First-principles data

[BEEF-vdW] ordered Sr1.5Ca1.5Zn in Pmm2 (remark: doubtful: it includes the strain energy of another functional's geometry): energy relative to the Pmma ordering = -1.771 meV atom⁻¹